Calculated properties

formula & symmetry & functional & result & expt. \\
\hline
TlAgSe & Pnma & r2SCAN+rVV10 & crystal density 8.99 g/cm³; ΔE vs. competing phases -17 meV/atom; cohesive energy per atom 3.05 eV atom⁻¹ & density 8.93 g/cm³ (TiNiSi type, X-ray diffraction) \\
PdAu2TiO6 & C2/m & rev-vdW-DF2 & crystal density 8.30 g/cm³; ΔE vs. competing phases 63 meV/atom & - \\
Cs₄Pb₂Sn₃ & P2₁, No. 4 & r²SCAN & crystal density 4.89 g/cm³; ΔE vs. competing phases 52 meV/atom; cohesive energy per atom 2.36 eV atom⁻¹ & - \\
(H₃O)Cl·H₂O & Pm, No. 6 & optB86b-vdW & crystal density 1.41 g/cm³; ΔE vs. competing phases 16 meV/atom & HCl(H2O)2 (solid, P21/c): density 1.46 g/cm³ \\